zinc-blende aluminium phosphide (F-43m) was studied in r2SCAN, where its elastic constant C33 equals 137 GPa, its elastic constant C44 equals 66.8 GPa and its elastic constant C66 equals 66.8 GPa. Fe7O8 (P-1) was studied in r2SCAN+U, where its nearest neighbours (Fe–O) equals 2.00 Å. orthorhombic chrome carbide (001)/cubic carbon (100) was studied in r2SCAN+rVV10, where its shortest distance across equals 1.49 Å. The (101) surface of LiSrB2 (I4/mmm) was studied in r2SCAN+rVV10, where its work function equals 2.62 eV.